First-principles data

PdPt$_{2}$Se$_{4}$ (Fd-3m) by r²SCAN -> plasma frequency 1.39 eV, rms Fermi velocity 2.90 ×10⁵ m/s, resistivity times mean free path 83.6 ×10⁻¹⁶ Ω m²
Al$_{5}$Ir$_{3}$Y$_{2}$ (Cmc2$_{1}$) by r²SCAN -> plasma frequency 3.06 eV, rms Fermi velocity 3.81 ×10⁵ m/s, resistivity times mean free path 21.1 ×10⁻¹⁶ Ω m², lowest plasma frequency 1.89 eV, highest plasma frequency 4.26 eV, resistivity times mean free path along best axis 11.6 ×10⁻¹⁶ Ω m²
CaSi$_{23}$ (Pm-3n) by r²SCAN -> plasma frequency 1.74 eV, rms Fermi velocity 3.23 ×10⁵ m/s, resistivity times mean free path 53.5 ×10⁻¹⁶ Ω m²
FeNiSe$_{2}$ (P-4m2) by r²SCAN+rVV10 -> plasma frequency 1.72 eV, rms Fermi velocity 1.68 ×10⁵ m/s, resistivity times mean free path 31.8 ×10⁻¹⁶ Ω m², lowest plasma frequency 0.60 eV, highest plasma frequency 2.06 eV, resistivity times mean free path along best axis 22.5 ×10⁻¹⁶ Ω m²
Ga$_{3}$La$_{2}$Rh$_{2}$ (C2/m) by r²SCAN -> plasma frequency 3.81 eV, rms Fermi velocity 4.37 ×10⁵ m/s, resistivity times mean free path 16.3 ×10⁻¹⁶ Ω m², lowest plasma frequency 3.17 eV, highest plasma frequency 4.41 eV, resistivity times mean free path along best axis 12.4 ×10⁻¹⁶ Ω m²
AcNiZn$_{2}$ (Cmcm) by r²SCAN -> plasma frequency 4.10 eV, rms Fermi velocity 5.28 ×10⁵ m/s, resistivity times mean free path 16.4 ×10⁻¹⁶ Ω m², lowest plasma frequency 3.01 eV, highest plasma frequency 5.03 eV, resistivity times mean free path along best axis 11.6 ×10⁻¹⁶ Ω m²
CGaHfTi$_{2}$ (P4/mmm) by r²SCAN -> plasma frequency 3.11 eV, rms Fermi velocity 3.26 ×10⁵ m/s, resistivity times mean free path 17.8 ×10⁻¹⁶ Ω m², lowest plasma frequency 3.09 eV, highest plasma frequency 3.12 eV, resistivity times mean free path along best axis 17.2 ×10⁻¹⁶ Ω m²
Ba$_{2}$Ca$_{2}$Ga$_{3}$ (C2/m) by r²SCAN -> plasma frequency 2.90 eV, rms Fermi velocity 4.03 ×10⁵ m/s, resistivity times mean free path 26.4 ×10⁻¹⁶ Ω m², lowest plasma frequency 1.79 eV, highest plasma frequency 4.04 eV, resistivity times mean free path along best axis 15.8 ×10⁻¹⁶ Ω m²
Ca$_{2}$NSbSn (P4/mmm) by r²SCAN -> plasma frequency 3.83 eV, rms Fermi velocity 7.65 ×10⁵ m/s, resistivity times mean free path 26.5 ×10⁻¹⁶ Ω m², lowest plasma frequency 3.68 eV, highest plasma frequency 4.10 eV, resistivity times mean free path along best axis 25.8 ×10⁻¹⁶ Ω m²
NiPtSc$_{2}$ (Fm-3m) by r²SCAN -> plasma frequency 6.17 eV, rms Fermi velocity 6.23 ×10⁵ m/s, resistivity times mean free path 8.31 ×10⁻¹⁶ Ω m²
Ti3NiIr2Al3 (P-62m) by r²SCAN -> plasma frequency 1.39 eV, rms Fermi velocity 2.53 ×10⁵ m/s, resistivity times mean free path 65.5 ×10⁻¹⁶ Ω m², lowest plasma frequency 0.87 eV, highest plasma frequency 2.07 eV, resistivity times mean free path along best axis 31.0 ×10⁻¹⁶ Ω m²
MoFeAs2 (Pmc21) by r²SCAN -> plasma frequency 2.57 eV, rms Fermi velocity 2.79 ×10⁵ m/s, resistivity times mean free path 22.2 ×10⁻¹⁶ Ω m², lowest plasma frequency 1.58 eV, highest plasma frequency 2.95 eV, resistivity times mean free path along best axis 17.0 ×10⁻¹⁶ Ω m²